First-principles data

We ran r²SCANh on ZnLa₂O₂Te₂ (space group #137) and found that its formation enthalpy is -2.55 eV per atom.
We ran PET-OMat-S (machine-learned potential) on ZnSnMgSe₃ (space group #156) and found that its formation enthalpy is -0.65 eV per atom.
We ran r²SCAN+SOC on electrons in Ba4Ti3O10 (space group Fmm2) and found that its maximum PF/τ at 300 K is 8.8 ×10¹⁰ W/(m K² s), its maximum PF/τ at 600 K is 18 ×10¹⁰ W/(m K² s) and its maximum PF/τ at 900 K is 37 ×10¹⁰ W/(m K² s).
When conduction electrons in V₂Sr₃O₈ (space group #166) is calculated with r²SCAN+SOC, the thermoelectric power (TEP) at 900 K with doping of 1e+18 per cubic centimetre is -810 uV/K, the thermoelectric power (TEP) at 900 K with doping of 1e+19 per cubic centimetre is -612 uV/K, the thermoelectric power (TEP) at 900 K with doping of 1e+20 per cubic centimetre is -414 uV/K and the thermoelectric power (TEP) at 900 K with doping of 1e+21 per cubic centimetre is -217 uV/K.
We ran r²SCAN+rVV10 on TeSe₂ (space group #166) and found that its stiffness coefficient c11 is 81.3 GPa, its stiffness coefficient c12 is 24.1 GPa, its stiffness coefficient c13 is 14.1 GPa, its stiffness coefficient c33 is 32.7 GPa, its stiffness coefficient c44 is 6.9 GPa and its stiffness coefficient c14 is -1.5 GPa.
We ran SevenNet-0 (machine-learned potential) on hR24-WB3 (space group R-3m) and found that its lowest zone-center optical phonon frequency (negative if imaginary) is 121.7 cm-1.
When Y₂BaO₂ (space group #139) is calculated with v2-sregTM, the mean density of states in a window of roughly ±0.2 eV centred on E_F is 0.598 states/eV per atom.
We ran PET-MAD-S 1.6 (machine-learned potential) on ZnCd₅S₅Se (space group #156) and found that its VRH shear modulus G is 16.92 GPa, its Hill-averaged Young's modulus is 46.45 GPa, its c11 is 83.88 GPa, its c12 is 50.80 GPa, its c13 is 44.69 GPa and its c33 is 97.94 GPa.